formula  space group  case  theory  result
YZrSi  P4/nmm  -  r²SCAN  shortest Zr–Si bond length 2.90 Å; shortest Y–Si bond length 3.05 Å
Nb6VCr  I4/mmm  -  r²SCAN  μ_0M 0.009 T; spin polarization P at the Fermi energy 5 %
GaF3  R-3c  at 300 K  r²SCAN  lattice thermal conductivity along the a axis 10 W/mK; lattice thermal conductivity along the b axis 10 W/mK; phonon thermal conductivity parallel to c 15 W/mK
VW2Se2S4  P3m1  -  r²SCAN+U+rVV10 and HSE06  band center of the strongest IR absorption 343 1/cm; intensity of the strongest IR band 17.1 km/mol; total integrated IR intensity 31.1 km/mol; highest longitudinal-optic (LO) polar mode frequency 434 1/cm